Crystal, Symmetry, Method, Remark, Result
CoPtNi2, P4/mmm, rSCAN, -, net moment per formula unit 4.03 μB
TlSe-type InGaTe2, I4/mcm, r²SCAN, -, magnetic moment 0.00 μB per formula unit
Fe3Ir2PdNi6, Pmm2, r²SCAN, another spin order may be lower, magnetic moment 14.94 μB/formula unit
Co2FeNi, Pmm2, r²SCAN, doubtful: this method may have relaxed the cell to another structure than the given one; another spin order may be lower, total spin moment per formula unit 7.32 μB
cubic Laves phase ZrW2, -, r²SCAN, -, net moment 0.00 μB/formula unit
K2TaSbO6, "Fm-3m, no. 225", r²SCAN, -, total spin moment 0.00 μB/formula unit
B19 TiAu martensite, -, r²SCAN, other calculations of this phase find no net moment, magnetic moment per formula unit 1.14 μB
GaSbO4, I41md, HSE06, -, total magnetic moment per formula unit 0.00 μB